Simulation summary

At the r2SCAN+rVV10 level, C<sub>10</sub>H<sub>12</sub>CuN<sub>4</sub>O<sub>6</sub>S<sub>2</sub> (P-1, #2) shows a principal component of the electric field gradient at the copper site of -8.47 ×10²¹ V/m², a copper electric field gradient (EFG) asymmetry parameter of 0.04, a magnitude of the Cu quadrupole coupling constant of 45.0 MHz and a highest pure quadrupole resonance frequency of copper of 22.5 MHz.
At the r2SCAN level, erbium iron germanide (ErFe4Ge2) (P42/mnm) shows a principal component of the electric field gradient at the iron site of 0.70 ×10²¹ V/m², an iron electric field gradient (EFG) asymmetry parameter of 0.87, a principal component of the electric field gradient at the germanium site of -1.62 ×10²¹ V/m², a germanium electric field gradient (EFG) asymmetry parameter of 0.11, a magnitude of the Ge quadrupole coupling constant of 7.66 MHz and a highest pure quadrupole resonance frequency of germanium of 1.28 MHz.